Simulation summary

Crystal & Symmetry & Theory & Result \\
\hline
Ca6Ga5 & Immm & DFT-r2SCAN & states at the Fermi level per eV per atom of its element (Ca 3d) 0.37; states at the Fermi level per eV per atom of its element (Ga 4s) 0.046; states at the Fermi level per eV per atom of its element (Ga 4p) 0.76 \\
SrY2Zn6 & P6/mmm & DFT-r2SCAN & states at the Fermi level per eV per atom of its element (Sr 4d) 1.03; states at the Fermi level per eV per atom of its element (Y 4d) 1.59; states at the Fermi level per eV per atom of its element (Zn 3d) 0.011 \\
IrLaSi & P2$_1$3, cubic & DFT-r2SCAN & states at the Fermi level per eV per atom of its element (La 5d) 0.34; states at the Fermi level per eV per atom of its element (La 4f) 0.045; states at the Fermi level per eV per atom of its element (Ir 5d) 0.22; states at the Fermi level per eV per atom of its element (Si 3p) 0.22 \\
PtPdRhFe & I$\bar{4}$m2, tetragonal & DFT-r2SCAN & states at the Fermi level per eV per atom of its element (Fe 3d) 0.37; states at the Fermi level per eV per atom of its element (Rh 4d) 0.77; states at the Fermi level per eV per atom of its element (Pd 4d) 0.30; states at the Fermi level per eV per atom of its element (Pt 5d) 0.35 \\
Pt$_4$CaSr$_2$Sb$_3$ & P$\bar{4}$m2, tetragonal & DFT-r2SCAN & states at the Fermi level per eV per atom of its element (Sr 4d) 0.39; states at the Fermi level per eV per atom of its element (Ca 3d) 0.23; states at the Fermi level per eV per atom of its element (Pt 5d) 0.32; states at the Fermi level per eV per atom of its element (Sb 5s) 0.049; states at the Fermi level per eV per atom of its element (Sb 5p) 0.44 \\
RhCr$_5$V$_6$ & Immm, orthorhombic & DFT-r2SCAN & states at the Fermi level per eV per atom of its element (V 3d) 0.65; states at the Fermi level per eV per atom of its element (Cr 3d) 0.39; states at the Fermi level per eV per atom of its element (Rh 4d) 0.16 \\
Pd$_{10}$CaSr & Pmmm, orthorhombic & DFT-r2SCAN & states at the Fermi level per eV per atom of its element (Sr 4d) 0.19; states at the Fermi level per eV per atom of its element (Ca 3d) 0.14; states at the Fermi level per eV per atom of its element (Pd 4d) 0.90 \\
CrTiAs & Pnma, orthorhombic & DFT-r2SCAN & states at the Fermi level per eV per atom of its element (Ti 3d) 0.37; states at the Fermi level per eV per atom of its element (Cr 3d) 0.26; states at the Fermi level per eV per atom of its element (As 4s) 0.005; states at the Fermi level per eV per atom of its element (As 4p) 0.032 \\
LiThAlSi2 & I-4m2 & DFT-r2SCAN & states at the Fermi level per eV per atom of its element (Th 6d) 0.50; states at the Fermi level per eV per atom of its element (Th 5f) 0.32; states at the Fermi level per eV per atom of its element (Al 3p) 0.14; states at the Fermi level per eV per atom of its element (Si 3p) 0.19 \\
AgRhSr$_2$N & P4/mmm, tetragonal & DFT-r2SCAN & states at the Fermi level per eV per atom of its element (Sr 4d) 0.46; states at the Fermi level per eV per atom of its element (Rh 4d) 0.44; states at the Fermi level per eV per atom of its element (Ag 4d) 0.018; states at the Fermi level per eV per atom of its element (N 2p) 0.27 \\
PtGa2Al & Cmcm & DFT-r2SCAN & states at the Fermi level per eV per atom of its element (Pt 5d) 0.14; states at the Fermi level per eV per atom of its element (Ga 4s) 0.043; states at the Fermi level per eV per atom of its element (Ga 4p) 0.23; states at the Fermi level per eV per atom of its element (Al 3p) 0.18 \\
Gd6Mg23C & Fm-3m & DFT-r2SCAN & states at the Fermi level per eV per atom of its element (Gd 5d) 0.97; states at the Fermi level per eV per atom of its element (Gd 4f) 0.029; states at the Fermi level per eV per atom of its element (C 2p) 0.15 \\
ZnPdTi & P$\bar{3}$m1, trigonal & DFT-r2SCAN & states at the Fermi level per eV per atom of its element (Ti 3d) 0.70; states at the Fermi level per eV per atom of its element (Pd 4d) 0.11; states at the Fermi level per eV per atom of its element (Zn 3d) 0.008 \\
NiCu5Zn4 & P4/mmm & DFT-r2SCAN & states at the Fermi level per eV per atom of its element (Ni 3d) 0.82; states at the Fermi level per eV per atom of its element (Cu 3d) 0.085; states at the Fermi level per eV per atom of its element (Zn 3d) 0.007 \\
YNi2In3 & P6/mmm & DFT-r2SCAN & states at the Fermi level per eV per atom of its element (Y 4d) 0.74; states at the Fermi level per eV per atom of its element (Ni 3d) 0.59; states at the Fermi level per eV per atom of its element (In 5s) 0.025; states at the Fermi level per eV per atom of its element (In 5p) 0.31 \\
Co$_2$Yb$_2$SiC & Immm, orthorhombic & DFT-r2SCAN & states at the Fermi level per eV per atom of its element (Yb 5d) 0.24; states at the Fermi level per eV per atom of its element (Yb 4f) 2.71; states at the Fermi level per eV per atom of its element (Co 3d) 0.58; states at the Fermi level per eV per atom of its element (Si 3p) 0.24; states at the Fermi level per eV per atom of its element (C 2p) 0.18 \\